Simulation summary

- rhombohedral Al2 Hf1 Mg1 O6 in R3, lattice fixed to that of MgGa2HfO6: MACE-MPA-0 (machine-learned potential) lowest optical phonon at the zone centre (negative if imaginary) 153.6 cm⁻¹
- orthorhombic Co1 Mn1 in Pmma, +1% biaxial strain parallel to (001): HSE06 hybrid DFT lowest optical phonon at the zone centre (negative if imaginary) 158.1 cm⁻¹
- chalcopyrite zinc germanium arsenide in I-42d: r2SCAN meta-GGA lowest optical phonon at the zone centre (negative if imaginary) 74.74 cm⁻¹, mean lattice thermal conductivity at 300 K 19.78 W/(m K), lattice thermal conductivity across the c axis at 300 K 19.27 W/(m K), lattice thermal conductivity along the c axis at 300 K 20.80 W/(m K), mean lattice thermal conductivity at 300 K with a single isotope of each element 20.42 W/(m K); vs measured: thermal conductivity = 11.3 W/(m K) (298 K), thermal conductivity = 0.11 W/(cm K) (300 K)
- tetragonal As1 B2 P1 in I-42d, uniaxial [110] strain of -1.5%: DFT (PBEsol) lowest optical phonon at the zone centre (negative if imaginary) 212.7 cm⁻¹
- orthorhombic Ge2 S1 Se1 Te2 in Imm2: DFT (PBEsol) lowest optical phonon at the zone centre (negative if imaginary) 38.48 cm⁻¹
- InAl3P2SbAs in Amm2, at 4.5 GPa: SG4 lowest optical phonon at the zone centre (negative if imaginary) -36.90 cm⁻¹
- tetragonal Ba1 Ga2 In2 in I4/mmm, +2.4% biaxial strain parallel to (110): PET-MAD-S 1.6 (machine-learned potential) lowest optical phonon at the zone centre (negative if imaginary) 59.32 cm⁻¹
- rhombohedral bismuth oxyfluoride (BiOF) in R-3m: DFT (PBEsol) lowest optical phonon at the zone centre (negative if imaginary) 61.08 cm⁻¹
- monoclinic zinc molybdate (ZnMoO4) in P2/c, -4.5% biaxial strain parallel to (100): DFT (PBEsol) lowest optical phonon at the zone centre (negative if imaginary) 105.8 cm⁻¹
- tetragonal Ge2 Pd1 Ru1 Sr1 in I-4m2: MACE-MPA-0 (machine-learned potential) lowest optical phonon at the zone centre (negative if imaginary) 99.69 cm⁻¹
- monoclinic Lu6 N3 O1 S2 in C2/m: SevenNet-l3i5 (machine-learned potential) lowest optical phonon at the zone centre (negative if imaginary) 77.57 cm⁻¹
- chalcopyrite copper gallium diselenide, +1.5% biaxial strain parallel to (110): PET-OMat-S+D3(BJ) (machine-learned potential) lowest optical phonon at the zone centre (negative if imaginary) 56.01 cm⁻¹
- tetragonal As2 Cu1 O2 Y2 Zn1 in P-4m2: MACE-MPA-0 (machine-learned potential) lowest optical phonon at the zone centre (negative if imaginary) 54.84 cm⁻¹
- TiWNbC3 in P3m1: DFT (PBEsol) lowest optical phonon at the zone centre (negative if imaginary) 110.4 cm⁻¹
- rhombohedral strontium carbonate (SrCO3) in R3m: r2SCAN meta-GGA lowest optical phonon at the zone centre (negative if imaginary) 138.7 cm⁻¹
- TlCoF6 in R-3: PET-OMat-S (machine-learned potential) lowest optical phonon at the zone centre (negative if imaginary) 119.2 cm⁻¹
- cubic calcium hexafluorotitanate (CaTiF6) in Fm-3m, uniaxial ε_[110] = +2%, ε_⊥ = 0: r2SCAN meta-GGA lowest optical phonon at the zone centre (negative if imaginary) 31.50 cm⁻¹, mean electronic relative permittivity 2.036, long-wavelength refractive index (mean over directions) 1.427
- MgYScNi2 in I-4m2: r2SCAN meta-GGA lowest optical phonon at the zone centre (negative if imaginary) 92.18 cm⁻¹
- Al3P2As in I-4m2, +0.5% biaxial strain in the (110) plane: DFT (PBEsol) lowest optical phonon at the zone centre (negative if imaginary) 101.8 cm⁻¹, mean lattice thermal conductivity at 300 K 41.40 W/(m K), lattice thermal conductivity across the c axis at 300 K 46.91 W/(m K), mean lattice thermal conductivity at 300 K with a single isotope of each element 41.40 W/(m K)
- tetragonal Cu2 Ga1 In1 Se4 in I-4: r2SCAN meta-GGA lowest optical phonon at the zone centre (negative if imaginary) 55.64 cm⁻¹, mean electronic relative permittivity 6.843, long-wavelength refractive index (mean over directions) 2.616
- rhombohedral Hg2 S1 Se4 Zn3 in R3m, +1.2% biaxial strain parallel to (11-20): PET-OMAD-S (machine-learned potential) lowest optical phonon at the zone centre (negative if imaginary) 19.23 cm⁻¹
- cubic Cs1 K1 Te1 in F-43m: DFT (PBEsol) lowest optical phonon at the zone centre (negative if imaginary) 77.86 cm⁻¹, mean electronic relative permittivity 3.613, long-wavelength refractive index (mean over directions) 1.901, birefringence (extraordinary less ordinary index) 0.000
- CsSbO2 in C2/c: PET-OMAD-S (machine-learned potential) lowest optical phonon at the zone centre (negative if imaginary) 38.01 cm⁻¹
- tetragonal Al3 Cu1 P2 Se2 in P-4m2: DFT (PBEsol) lowest optical phonon at the zone centre (negative if imaginary) 59.70 cm⁻¹
- cubic tin (Sn) in Pm-3n: DFT (PBEsol) lowest optical phonon at the zone centre (negative if imaginary) -36.90 cm⁻¹
- cubic Cd1 Co1 Ni1 Pb1 in F-43m, lattice fixed to that of CdRhNiPb: HSE06 hybrid DFT lowest optical phonon at the zone centre (negative if imaginary) 118.1 cm⁻¹
- hexagonal Au1 Sn1 Sr1 in P63/mmc: WC (remark: doubtful: it relaxed to a cell whose proportions differ from the given one's by over 8%) lowest optical phonon at the zone centre (negative if imaginary) 33.93 cm⁻¹
- trigonal Ag2 Ba1 S2 in P-3m1: DFT-LDA lowest optical phonon at the zone centre (negative if imaginary) 52.32 cm⁻¹
- trigonal Al2 Ga3 P6 Tl1 in P3m1: DFT (PBEsol) lowest optical phonon at the zone centre (negative if imaginary) 34.44 cm⁻¹
- tetragonal ordered Ge0.25Si0.75 in I-42d, uniaxial [100] strain of +3%: HSE06 hybrid DFT lowest optical phonon at the zone centre (negative if imaginary) 123.7 cm⁻¹
- orthorhombic Ag1 Na1 Se1 in Cmme: DFT (PBEsol) lowest optical phonon at the zone centre (negative if imaginary) 38.95 cm⁻¹, mean electronic relative permittivity 4.961, long-wavelength refractive index (mean over directions) 2.227
- trigonal Sn1 Te4 Ti1 in P3m1, +0.75% biaxial strain parallel to (0001): rVV10 lowest optical phonon at the zone centre (negative if imaginary) 15.31 cm⁻¹